{"formula": "trigonal Cs2LiScCl6", "sg": "P-3m1", "xc": "r2SCAN+rVV10", "cell volume [Å³]": 273.8, "number of formula units Z": 1, "volume per atom [Å³]": 27.38}
{"formula": "tetragonal Ba2Rh4InSb3", "sg": "P-4m2", "xc": "r2SCAN", "unit-cell volume (10 atoms) [Å³]": 231.5}
{"formula": "tetragonal Ba2H", "sg": "P-4m2", "xc": "r2SCAN+rVV10", "cell volume V [Å³]": 123.4, "number of atoms in the cell": 3}
{"formula": "monoclinic ordered Mg0.25Zn0.75CN2", "sg": "C2", "xc": "HSE06", "cell volume V (32 atoms) [Å³]": 435.8}
{"formula": "orthorhombic Al4GaP4As", "sg": "Imm2", "xc": "PET-MAD-S 1.6 (machine-learned potential)", "volume of the conventional unit cell [Å³]": 418.5, "number of formula units Z": 2}
{"formula": "rhombohedral Ta2WB6", "sg": "R-3m", "xc": "PBEsol", "conventional cell volume (hexagonal axes) [Å³]": 241.6, "number of formula units Z": 3}
{"formula": "orthorhombic distrontium cerate (Sr2CeO4)", "sg": "Pbam", "xc": "r2SCAN+U", "cell volume V (14 atoms) [Å³]": 228.9}
{"formula": "tetragonal Al2PN", "sg": "P4/mmm", "xc": "r2SCAN", "volume of the unit cell (Z = 1) [Å³]": 49.66, "volume per atom [Å³]": 12.41}
{"formula": "cubic VMn2Fe", "sg": "F-43m", "xc": "r2SCAN", "volume of the conventional unit cell (Z = 4) [Å³]": 219.7}
{"formula": "monoclinic Hg3ZrSe2Br6", "sg": "P21/c", "xc": "r2SCAN+rVV10", "cell volume V [Å³]": 713.0, "number of formula units Z": 2, "volume per atom [Å³]": 29.71}
{"formula": "orthorhombic HfZr3O8", "sg": "Immm", "xc": "MACE-MPA-0 (machine-learned potential)", "cell volume [Å³]": 316.4, "number of formula units Z": 2}
{"formula": "ZnGa2SnN4", "sg": "Pmm2", "xc": "LDA+U", "unit-cell volume [Å³]": 96.01, "number of atoms in the cell": 8}
{"formula": "CaCr2O5", "sg": "P21/m", "xc": "r2SCAN", "remark": "not the ground state; doubtful: this method may have relaxed the cell to another structure than the given one", "conventional cell volume (16 atoms) [Å³]": 195.0}
{"formula": "La7Tl", "sg": "Fm-3m", "xc": "r2SCAN", "unit-cell volume [Å³]": 1091, "number of atoms in the cell": 32}
{"formula": "cubic VWNbRu", "sg": "F-43m", "xc": "OFR2", "unit cell volume [Å³]": 238.1, "number of atoms in the cell": 16, "volume per atom [Å³]": 14.88}
{"formula": "alpha-MoSi2", "sg": "I4/mmm", "xc": "revTPSS", "volume of the conventional unit cell [Å³]": 79.50, "number of formula units Z": 2}
{"formula": "monoclinic NbV2In3", "sg": "C2/m", "xc": "r2SCAN", "volume of the unit cell (Z = 2) [Å³]": 215.4}
{"formula": "tetragonal Pb2STe", "sg": "I-42d", "xc": "PBEsol", "unit cell volume [Å³]": 641.1, "number of formula units Z": 4}
{"formula": "BaIn2O4", "sg": "R-3m", "xc": "r2SCAN+rVV10", "conventional cell volume (hexagonal axes) [Å³]": 358.3, "number of formula units Z": 3, "volume per atom [Å³]": 17.06}
{"formula": "rhombohedral Gd3ScO6", "sg": "R-3", "xc": "r2SCAN", "unit cell volume (hexagonal axes) [Å³]": 880.2, "number of formula units Z": 6, "volume per atom [Å³]": 14.67}
{"formula": "orthorhombic U2PuO6", "sg": "Immm", "xc": "r2SCAN+U", "volume of the unit cell [Å³]": 243.0, "number of atoms in the cell": 18, "volume per atom [Å³]": 13.50}
{"formula": "ThPt", "sg": "Pm-3m", "xc": "PBE", "unit cell volume (Z = 1) [Å³]": 47.90}
{"formula": "tetragonal Co3RuAl2", "sg": "P4mm", "xc": "HSE06", "remark": "doubtful", "cell volume (6 atoms) [Å³]": 75.90}
{"formula": "tetragonal Ni3Ga2Sb4", "sg": "I-42m", "xc": "r2SCAN+rVV10", "cell volume [Å³]": 713.9, "number of formula units Z": 4}
{"formula": "YNbO4", "sg": "P-4m2", "xc": "SevenNet-0+D3(BJ) (machine-learned potential)", "unit-cell volume [Å³]": 68.34, "number of formula units Z": 1}
{"formula": "monoclinic Sr3Au2In4", "sg": "C2/m", "xc": "r2SCAN", "cell volume (Z = 2) [Å³]": 504.5}
{"formula": "Ruddlesden-Popper Ba2ZrO4", "sg": "I4/mmm", "xc": "PET-OMat-S (machine-learned potential)", "unit-cell volume (14 atoms) [Å³]": 243.4}
{"formula": "monoclinic CaRuSiSe5", "sg": "Pc", "xc": "r2SCAN", "unit cell volume (Z = 10) [Å³]": 1980}
{"formula": "triclinic SiGe3N4O2", "sg": "P1", "xc": "PBEsol", "conventional cell volume [Å³]": 133.5, "number of formula units Z": 1, "volume per atom [Å³]": 13.35}
{"formula": "IrSi3", "sg": "P63mc", "xc": "RPBE", "unit cell volume [Å³]": 129.0, "number of atoms in the cell": 8, "volume per atom [Å³]": 16.12}
{"formula": "orthorhombic ordered Ga0.25Sc0.75N", "sg": "Cmmm", "xc": "PBE", "conventional cell volume (16 atoms) [Å³]": 178.6}
{"formula": "TiS", "sg": "P63/mmc", "xc": "PBEsol", "unit cell volume (4 atoms) [Å³]": 57.04}